## Sn2SSe3 in C2/m, C2/m order with 39% unlike pairs
SevenNet-l3i5+D3(BJ) (machine-learned potential) results
energy relative to the Cm ordering with 50% unlike pairs: -2.089 meV per atom